First-principles data

Calculations on Ca3Al2Si4 [C2/m] with DFT (r2SCAN) yield a density of states at the Fermi level of 0.061 per eV per atom.

With r2SCAN+rVV10, we obtain for La4As3Se [P2/c, No. 13] a density of states at the Fermi level of 0.27 per eV per atom.

Calculations on Ni3RuB2 (nickel ruthenium boride) [C2/m, No. 12] with DFT (r2SCAN) yield a density of states at the Fermi level of 0.67 per eV per atom.

With DFT (r2SCAN), we obtain for Mg3Pd2As2 (magnesium palladium arsenide) [Pbcm, No. 57] a density of states at the Fermi level of 0.17 per eV per atom.